DFT results

When BaSr7Mn3Ti5O24 in Cm is calculated with r2SCAN+U, the electron effective mass along the a axis is 0.33 m_e and the electron mass parallel to the b-axis is 0.33 m_e. We ran r²SCAN on MgPtO3 in R3c (remark: signs depend on the cell's orientation) and found that its electronic part of the linear electro-optic coefficient r33 is -0.55 pm/V, its electronic part of the linear electro-optic coefficient r22 is 1.25 pm/V, its electronic part of the linear electro-optic coefficient r51 is 0.88 pm/V and its electronic part of the linear electro-optic coefficient r13 is 0.96 pm/V. When C_O in Ba2P2TeO9 in P-1 (site 2i at 0.47 0.7 0.81) is calculated with r2SCAN with HSE06 band edges, the transition level ε(−/+) measured from the VBM is 2.74 eV, the transition level ε(−/+) measured down from the CBM is 2.42 eV, the transition level ε(2−/−) measured from the VBM is 3.23 eV and the transition level ε(2−/−) measured down from the CBM is 1.93 eV. We ran PET-OMAD-S (machine-learned potential) on Ga2Al2P3Sb in C2 (on the lattice of Ga2Al2As3Sb) and found that its softest optical mode frequency at q = 0 (negative if unstable) is 94.90 cm-1. We ran r²SCAN on Ca2LaZn3 in P4/mmm and found that its bulk modulus B is 39.2 GPa. When Ni4Zn5Ga in C2/m is calculated with r²SCAN, the unscreened intraband plasma energy is 5.21 eV, the unscreened plasma energy (minimum over polarisation directions) is 4.66 eV, the lowest plasmon energy ħω_pl is 13.88 eV, the localised surface plasmon Q factor (−ε1/ε2) for 633 nm light is 0.68, the opaque-surface solar absorptance α_sol is 35 % and the VLT (10 nm film) is 35 %. When Sc3Te2Se2 in C2/m is calculated with r²SCAN, the E_f is -1.69 eV atom⁻¹. We ran r²SCAN on CsIBr in C2/m (C2/m order with 100% unlike pairs) and found that its atomic volume is 51.5 Å^3/atom. We ran r²SCAN on WCr3B4 in Imm2 and found that its N(EF) is 0.33 per eV per atom. We ran r²SCAN on a (130)-oriented surface of Lu2SnO in Cmcm and found that its workfunction is 3.77 eV. When TaVSn in Imma is calculated with LAK, the E_f is 0.17 eV atom⁻¹. When LaGd3 in P63/mmc is calculated with r²SCAN, the atomic volume is 35.4 Å^3/atom.